orthorhombic ZnIn2Se2S2 (Cmm2, #35) was studied in vdW-DF-C09, where its unit cell volume (Z = 2) equals 348.2 Å³.
Within DFT-HSE06, tetragonal RbHgGeF6 (I4/mmm, #139) is found to have a unit cell volume of 1353 Å³ and a number of formula units Z of 4.
YTlSTe (R3m) was studied in DFT-HSE06, where its volume of the conventional unit cell (hexagonal axes, Z = 3) equals 372.4 Å³.
Within MACE-MPA-0 (machine-learned potential), trigonal Ta4HfNbC2N4 (P3m1, #156) is found to have a cell volume V (Z = 1) of 134.6 Å³.
tetragonal Ge2N2O (I4/mmm, #139) was studied in SevenNet-l3i5 (machine-learned potential), where its unit-cell volume (Z = 2) equals 135.6 Å³.
Within PET-OMat-S (machine-learned potential), trigonal CuNiIn3 (P3m1, #156) is found to have a volume of the unit cell of 94.68 Å³ and a number of atoms in the cell of 5.
orthorhombic Mg6Sn2Si (Immm, #71) was studied in DFT-r2SCAN, where its unit-cell volume equals 435.6 Å³ and its number of formula units Z equals 2.
Within DFT-r2SCAN, BaZn4O5 (Cmc21) is found to have a unit cell volume of 548.8 Å³ and a number of atoms in the cell of 40.
Within DFT-r2SCAN, trigonal W2RuPt2Si4 (P3m1, #156) is found to have a cell volume V (Z = 1) of 148.1 Å³ and a volume per atom of 16.45 Å³.
orthorhombic Ga3AlNAs3 (Pmm2, #25) was studied in GFN1-xTB (tight binding), where its unit cell volume equals 161.7 Å³, its number of atoms in the cell equals 8 and its volume per atom equals 20.22 Å³.
Within r2SCAN+rVV10, orthorhombic SrPtH4 (Immm, #71) is found to have a cell volume V (Z = 2) of 144.7 Å³.
tetragonal CsKH2I4 (I422, #97) was studied in DFT-HSE06, where its unit cell volume equals 649.6 Å³ and its number of atoms in the cell equals 16.